DFT (r2SCAN) run on Ba2Pt6SnAs in #12, 119Sn nuclear gamma resonance (NGR) spectrum finished: isomer shift against CaSnO3 or SnO2 (Sn) = 1.44 mm/s, quadrupole splitting (Sn) = 1.19 mm/s, field gradient Vzz (Sn) = -14.3 ×10²¹ V/m², field gradient's asymmetry (Sn) = 0.22
DFT (r2SCAN) run on NdPdSn in #189, 119Sn nuclear gamma resonance (NGR) spectrum finished: isomer shift against CaSnO3 or SnO2 (Sn) = 1.77 mm/s, quadrupole splitting (Sn) = -0.82 mm/s, field gradient Vzz (Sn) = 9.75 ×10²¹ V/m², field gradient's asymmetry (Sn) = 0.29
r2SCAN+rVV10 run on Cs2Ce2SnS6 in #12, 119Sn nuclear gamma resonance (NGR) spectrum finished: isomer shift against CaSnO3 or SnO2 (Sn) = 3.77 mm/s, quadrupole splitting (Sn) = 0.12 mm/s, field gradient Vzz (Sn) = -1.45 ×10²¹ V/m², field gradient's asymmetry (Sn) = 0.16
DFT (r2SCAN) run on SrSnV2O8 in #164, 119Sn nuclear gamma resonance (NGR) spectrum finished: isomer shift against CaSnO3 or SnO2 (Sn) = -0.12 mm/s, quadrupole splitting (Sn) = 0.44 mm/s, field gradient Vzz (Sn) = -5.31 ×10²¹ V/m², field gradient's asymmetry (Sn) = 0.00
DFT (r2SCAN) run on La6SnGe in #123, 119Sn nuclear gamma resonance (NGR) spectrum finished: isomer shift against CaSnO3 or SnO2 (Sn) = 1.78 mm/s, quadrupole splitting (Sn) = -0.08 mm/s, field gradient Vzz (Sn) = 0.97 ×10²¹ V/m², field gradient's asymmetry (Sn) = 0.00
r2SCAN+rVV10 run on SrAg2SnSe3S in #1, 119Sn nuclear gamma resonance (NGR) spectrum finished: isomer shift against CaSnO3 or SnO2 (Sn) = 1.55 mm/s, quadrupole splitting (Sn) = 0.13 mm/s, field gradient Vzz (Sn) = -1.45 ×10²¹ V/m², field gradient's asymmetry (Sn) = 0.85
DFT (r2SCAN) run on La6CoIrSn2 in #12, 119Sn nuclear gamma resonance (NGR) spectrum finished: isomer shift against CaSnO3 or SnO2 (Sn) = 1.89 mm/s, quadrupole splitting (Sn) = -0.27 mm/s, field gradient Vzz (Sn) = 3.23 ×10²¹ V/m², field gradient's asymmetry (Sn) = 0.11
DFT (r2SCAN) run on Nb3Mo3SnSi in #146, 119Sn nuclear gamma resonance (NGR) spectrum finished: isomer shift against CaSnO3 or SnO2 (Sn) = 1.37 mm/s, quadrupole splitting (Sn) = -0.01 mm/s, field gradient Vzz (Sn) = 0.136 ×10²¹ V/m², field gradient's asymmetry (Sn) = 0.00
DFT (r2SCAN) run on Mg4AuSn in #166, 119Sn nuclear gamma resonance (NGR) spectrum finished: isomer shift against CaSnO3 or SnO2 (Sn) = 1.89 mm/s, quadrupole splitting (Sn) = -0.94 mm/s, field gradient Vzz (Sn) = 11.3 ×10²¹ V/m², field gradient's asymmetry (Sn) = 0.00
DFT (r2SCAN) run on Rh2SnSi in P21/c, 119Sn Mössbauer spectrum finished: isomer shift against CaSnO3 or SnO2 (Sn) = 1.74 mm/s, quadrupole splitting (Sn) = 0.95 mm/s, field gradient Vzz (Sn) = -10.1 ×10²¹ V/m², field gradient's asymmetry (Sn) = 0.91
DFT (r2SCAN) run on Ti2Mn2Sn in Cmmm, 119Sn Mössbauer spectrum finished: isomer shift against CaSnO3 or SnO2 (Sn) = 1.81 mm/s, quadrupole splitting (Sn) = -1.61 mm/s, field gradient Vzz (Sn) = 17.1 ×10²¹ V/m², field gradient's asymmetry (Sn) = 0.93
DFT (r2SCAN) run on SnP2O6 in #9, 119Sn nuclear gamma resonance (NGR) spectrum finished: isomer shift against CaSnO3 or SnO2 (Sn) = 3.60 mm/s, quadrupole splitting (Sn) = 1.45 mm/s, field gradient Vzz (Sn) = -17.4 ×10²¹ V/m², field gradient's asymmetry (Sn) = 0.25
DFT (r2SCAN) run on Au6Zn12Sn in #166, 119Sn nuclear gamma resonance (NGR) spectrum finished: isomer shift against CaSnO3 or SnO2 (Sn) = 2.91 mm/s, quadrupole splitting (Sn) = 1.85 mm/s, field gradient Vzz (Sn) = -22.3 ×10²¹ V/m², field gradient's asymmetry (Sn) = 0.00
DFT (r2SCAN) run on LaZrSn in #129, 119Sn nuclear gamma resonance (NGR) spectrum finished: isomer shift against CaSnO3 or SnO2 (Sn) = 1.77 mm/s, quadrupole splitting (Sn) = -0.01 mm/s, field gradient Vzz (Sn) = 0.127 ×10²¹ V/m², field gradient's asymmetry (Sn) = 0.00
DFT (r2SCAN) run on Ca2Zn4Ga3Sn in #115, 119Sn nuclear gamma resonance (NGR) spectrum finished: isomer shift against CaSnO3 or SnO2 (Sn) = 1.99 mm/s, quadrupole splitting (Sn) = 0.92 mm/s, field gradient Vzz (Sn) = -11.1 ×10²¹ V/m², field gradient's asymmetry (Sn) = 0.00
DFT (r2SCAN) run on MoPd6Sn in #123, 119Sn nuclear gamma resonance (NGR) spectrum finished: isomer shift against CaSnO3 or SnO2 (Sn) = 1.63 mm/s, quadrupole splitting (Sn) = 0.07 mm/s, field gradient Vzz (Sn) = -0.81 ×10²¹ V/m², field gradient's asymmetry (Sn) = 0.00
DFT (r2SCAN) run on La2Pd3SnGe4 in #115, 119Sn nuclear gamma resonance (NGR) spectrum finished: isomer shift against CaSnO3 or SnO2 (Sn) = 1.90 mm/s, quadrupole splitting (Sn) = 0.92 mm/s, field gradient Vzz (Sn) = -11.1 ×10²¹ V/m², field gradient's asymmetry (Sn) = 0.00
r2SCAN+rVV10 run on BaSnOTe in #62, 119Sn nuclear gamma resonance (NGR) spectrum finished: isomer shift against CaSnO3 or SnO2 (Sn) = 2.97 mm/s, quadrupole splitting (Sn) = 2.43 mm/s, field gradient Vzz (Sn) = -29.3 ×10²¹ V/m², field gradient's asymmetry (Sn) = 0.04
r2SCAN+rVV10 run on Na2ZrSnSe4 in #10, 119Sn nuclear gamma resonance (NGR) spectrum finished: isomer shift against CaSnO3 or SnO2 (Sn) = 3.66 mm/s, quadrupole splitting (Sn) = -0.16 mm/s, field gradient Vzz (Sn) = 1.96 ×10²¹ V/m², field gradient's asymmetry (Sn) = 0.00
DFT (r2SCAN) run on Rh6PtSn in C2/m, 119Sn Mössbauer spectrum finished: isomer shift against CaSnO3 or SnO2 (Sn) = 1.25 mm/s, quadrupole splitting (Sn) = -0.13 mm/s, field gradient Vzz (Sn) = 1.46 ×10²¹ V/m², field gradient's asymmetry (Sn) = 0.82
DFT (r2SCAN) run on KNpSnBr6 in #163, 119Sn nuclear gamma resonance (NGR) spectrum finished: isomer shift against CaSnO3 or SnO2 (Sn) = 4.25 mm/s, quadrupole splitting (Sn) = -0.01 mm/s, field gradient Vzz (Sn) = 0.104 ×10²¹ V/m², field gradient's asymmetry (Sn) = 0.00
DFT (r2SCAN) run on BaPt5Sn2 in #71, 119Sn nuclear gamma resonance (NGR) spectrum finished: isomer shift against CaSnO3 or SnO2 (Sn) = 1.58 mm/s, quadrupole splitting (Sn) = -1.10 mm/s, field gradient Vzz (Sn) = 13.2 ×10²¹ V/m², field gradient's asymmetry (Sn) = 0.17
DFT (r2SCAN) run on AuSnIrS3 in #63, 119Sn nuclear gamma resonance (NGR) spectrum finished: isomer shift against CaSnO3 or SnO2 (Sn) = 2.00 mm/s, quadrupole splitting (Sn) = 1.27 mm/s, field gradient Vzz (Sn) = -15.0 ×10²¹ V/m², field gradient's asymmetry (Sn) = 0.39
DFT (r2SCAN) run on Ti2MoSn in #123, 119Sn nuclear gamma resonance (NGR) spectrum finished: isomer shift against CaSnO3 or SnO2 (Sn) = 1.64 mm/s, quadrupole splitting (Sn) = 0.71 mm/s, field gradient Vzz (Sn) = -8.53 ×10²¹ V/m², field gradient's asymmetry (Sn) = 0.00
DFT (r2SCAN) run on SrCa2SnH2 in Cmcm, 119Sn Mössbauer spectrum finished: isomer shift against CaSnO3 or SnO2 (Sn) = 1.77 mm/s, quadrupole splitting (Sn) = 0.69 mm/s, field gradient Vzz (Sn) = -8.03 ×10²¹ V/m², field gradient's asymmetry (Sn) = 0.43
DFT (r2SCAN) run on Ta6FeSn2 in #189, 119Sn nuclear gamma resonance (NGR) spectrum finished: isomer shift against CaSnO3 or SnO2 (Sn) = 1.51 mm/s, quadrupole splitting (Sn) = -0.73 mm/s, field gradient Vzz (Sn) = 8.84 ×10²¹ V/m², field gradient's asymmetry (Sn) = 0.00
DFT (r2SCAN) run on SrSnO3 in #148, 119Sn nuclear gamma resonance (NGR) spectrum finished: isomer shift against CaSnO3 or SnO2 (Sn) = 0.20 mm/s, quadrupole splitting (Sn) = -0.16 mm/s, field gradient Vzz (Sn) = 1.97 ×10²¹ V/m², field gradient's asymmetry (Sn) = 0.00
DFT (r2SCAN) run on PdAu2Sn2Sb2 in #12, 119Sn nuclear gamma resonance (NGR) spectrum finished: isomer shift against CaSnO3 or SnO2 (Sn) = 2.38 mm/s, quadrupole splitting (Sn) = -1.19 mm/s, field gradient Vzz (Sn) = 14.3 ×10²¹ V/m², field gradient's asymmetry (Sn) = 0.12
DFT (r2SCAN) run on Ni2PtSn in #225, 119Sn nuclear gamma resonance (NGR) spectrum finished: isomer shift against CaSnO3 or SnO2 (Sn) = 1.33 mm/s, quadrupole splitting (Sn) = 0.00 mm/s
r2SCAN+rVV10 run on Cs2SnI2Cl4 in #139, 119Sn nuclear gamma resonance (NGR) spectrum finished: isomer shift against CaSnO3 or SnO2 (Sn) = 0.97 mm/s, quadrupole splitting (Sn) = 0.27 mm/s, field gradient Vzz (Sn) = -3.23 ×10²¹ V/m², field gradient's asymmetry (Sn) = 0.00
DFT (r2SCAN) run on Sc6Sn2O in #225, 119Sn nuclear gamma resonance (NGR) spectrum finished: isomer shift against CaSnO3 or SnO2 (Sn) = 1.55 mm/s, quadrupole splitting (Sn) = 0.00 mm/s
r2SCAN+rVV10 run on Rb2PaSnSe4 in #10, 119Sn nuclear gamma resonance (NGR) spectrum finished: isomer shift against CaSnO3 or SnO2 (Sn) = 3.88 mm/s, quadrupole splitting (Sn) = -0.17 mm/s, field gradient Vzz (Sn) = 2.11 ×10²¹ V/m², field gradient's asymmetry (Sn) = 0.06